Simulation summary

## RbGaH4 (F-43m)
PBEsol results
total spin moment: 0.00 μB/formula unit

## YMn2CP (Cmcm)
r2SCAN results
total spin moment: 0.00 μB/formula unit